tetragonal CuRu4Nb3 (space group I4/mmm, no. 139) was studied in PET-MAD-S 1.6 (machine-learned potential), where its cell volume equals 242.4 Å³ and its number of formula units Z equals 2.